Simulation summary

Crystal	Space group	System	Theory	Remark	Result	experimental value
TiVZn6	P-6m2	-	r²SCAN	-	hull distance 34 meV per atom; cohesive energy (E_coh) 2.41 eV per atom; total density of states (TDOS) at E_F 0.48 per eV per atom; band value of the electronic specific heat coefficient 8.96 mJ/(mol K²); density 7.15 g/cm3	-
TiFe6Sn6	P6/mmm	-	r²SCAN	-	hull distance 76 meV per atom; cohesive energy (E_coh) 4.00 eV per atom; total density of states (TDOS) at E_F 0.20 per eV per atom; band value of the electronic specific heat coefficient 6.0 mJ/(mol K²); density 8.31 g/cm3; ΔE_f with SOC 0.019 eV per atom	-
ZrRu2Si2	I4/mmm	-	PBEsol+DMFT	-	Sommerfeld coefficient 4.250 mJ/(mol K²)	-
In4SbAs3	P-43m	-	r2SCAN+rVV10, harmonic	-	r²SCAN maximum phonon frequency ω_max 219 1/cm; vibrational entropy S_vib at 298 K (r2SCAN) 319.2 J/(mol K); frequency of the leading phonon instability in r²SCAN (negative, 0 if no mode is unstable) 0 1/cm; one-dimensional root-mean-square displacement of antimony at 0 K from r2SCAN 0.0395 Å; antimony phonon band centre ω_av (r2SCAN) 131 1/cm; average force constant of the Sb atoms from the r2SCAN meta-GGA 152 N/m	-
IGTO glass (In:Ga:Sn = 61:26:13)	-	-	r2SCAN+rVV10	a learned potential made the glass	vibrational entropy at 300 K 2.55 k_B per atom; ZPE 64.1 meV per atom	-
CV2	P-3m1	-1.2% uniaxial strain along [11-20]	PBEsol+DMFT	-	Sommerfeld coefficient 3.237 mJ/(mol K²)	unstrained VC0.5 (alloy, orthorhombic, Pbcn): Sommerfeld coefficient 2.27 mJ/(mol K²)
IrAl3	P63/mmc	-	r²SCAN	-	S_vib(50 K) 8.0 J/(mol K); S_vib(100 K) 28.8 J/(mol K); S_vib(200 K) 70.8 J/(mol K); S_vib(298 K) 103.6 J/(mol K); S_vib(600 K) 168.4 J/(mol K); S_vib(1000 K) 218.0 J/(mol K)	-
Hf2TiZnN	P4/mmm	-	r²SCAN	-	hull distance 102 meV per atom; cohesive energy (E_coh) 5.62 eV per atom; total density of states (TDOS) at E_F 0.47 per eV per atom; band value of the electronic specific heat coefficient 5.55 mJ/(mol K²); density 10.25 g/cm3; ΔE_f with SOC -0.885 eV per atom	-
IrRh2Si2	C2/m	-	PBEsol+DMFT	-	Sommerfeld coefficient 2.940 mJ/(mol K²)	-
CuInF6	R-3	-	r²SCAN	-	S_vib(50 K) 13.6 J/(mol K); S_vib(100 K) 49.6 J/(mol K); S_vib(200 K) 124.8 J/(mol K); S_vib(298 K) 186.4 J/(mol K); S_vib(600 K) 312.0 J/(mol K); S_vib(1000 K) 410.4 J/(mol K)	-
VB4O7	Cmcm	-	r2SCAN+U	-	heat capacity at constant volume (50 K) 6 J/(mol K); heat capacity at constant volume (100 K) 31 J/(mol K); heat capacity at constant volume (200 K) 94 J/(mol K); heat capacity at constant volume (298 K) 149 J/(mol K); heat capacity at constant volume (600 K) 239 J/(mol K); heat capacity at constant volume (1000 K) 275 J/(mol K)	-
CuBSeS	Cc	-	r²SCAN	-	S_vib(50 K) 7.6 J/(mol K); S_vib(100 K) 27.2 J/(mol K); S_vib(200 K) 65.2 J/(mol K); S_vib(298 K) 95.2 J/(mol K); S_vib(600 K) 157.2 J/(mol K); S_vib(1000 K) 206.4 J/(mol K)	-
Y2Zn5Al	Cmcm	-	r²SCAN	-	hull distance 14 meV per atom; cohesive energy (E_coh) 2.82 eV per atom; total density of states (TDOS) at E_F 0.52 per eV per atom; band value of the electronic specific heat coefficient 9.68 mJ/(mol K²); density 5.89 g/cm3	-
RuW3CN3	Amm2	-	PBEsol+DMFT	-	Sommerfeld coefficient 8.008 mJ/(mol K²)	-
Ir2PtZn6	P6/mmm	-	r²SCAN	-	hull distance 83 meV per atom; cohesive energy (E_coh) 3.49 eV per atom; total density of states (TDOS) at E_F 0.28 per eV per atom; band value of the electronic specific heat coefficient 5.94 mJ/(mol K²); density 13.11 g/cm3; ΔE_f with SOC -0.278 eV per atom	-
Sb3Te2	R-3m	-	r2SCAN+rVV10	-	hull distance 36 meV per atom; cohesive energy (E_coh) 2.73 eV per atom; total density of states (TDOS) at E_F 0.54 per eV per atom; band value of the electronic specific heat coefficient 6.35 mJ/(mol K²); density 6.60 g/cm3; ΔE_f with SOC -0.047 eV per atom	-
Ba2Cu2RuO6	C2/m	-	r²SCAN	-	hull distance 87 meV per atom; cohesive energy (E_coh) 4.89 eV per atom; total density of states (TDOS) at E_F 0.37 per eV per atom; band value of the electronic specific heat coefficient 9.6 mJ/(mol K²); density 6.39 g/cm3	-
TiV3C2P2	P3m1	-	r²SCAN	-	hull distance 0.0 meV per atom; cohesive energy (E_coh) 5.97 eV per atom; total density of states (TDOS) at E_F 0.35 per eV per atom; band value of the electronic specific heat coefficient 6.72 mJ/(mol K²); density 5.23 g/cm3	-
La2MgPt4Sb3	P-4m2	-	r²SCAN	-	hull distance 49 meV per atom; cohesive energy (E_coh) 5.03 eV per atom; total density of states (TDOS) at E_F 0.46 per eV per atom; band value of the electronic specific heat coefficient 10.8 mJ/(mol K²); density 10.76 g/cm3; ΔE_f with SOC -1.006 eV per atom	-
NiCu3	Pnma	-	r²SCAN	-	hull distance 29 meV per atom; cohesive energy (E_coh) 4.05 eV per atom; total density of states (TDOS) at E_F 0.48 per eV per atom; band value of the electronic specific heat coefficient 4.48 mJ/(mol K²); density 9.29 g/cm3	-
Cr2FeAl	Pmmm	biaxially strained by -1.2% in the (001) plane	PBEsol+DMFT	-	Sommerfeld coefficient 15.024 mJ/(mol K²)	-
Ba2IrBiN	P4/mmm	-	r2SCAN+rVV10	-	hull distance 60 meV per atom; cohesive energy (E_coh) 4.69 eV per atom; total density of states (TDOS) at E_F 0.32 per eV per atom; band value of the electronic specific heat coefficient 3.75 mJ/(mol K²); density 8.24 g/cm3; ΔE_f with SOC -0.813 eV per atom	-
VS2	R3m	-3.6% uniaxial strain along [1-100]	PBEsol+DMFT	-	Sommerfeld coefficient 10.692 mJ/(mol K²)	-
TiZr2	I4/mmm	same cell size and shape as HfZr2	PBEsol+DMFT	-	Sommerfeld coefficient 17.091 mJ/(mol K²)	-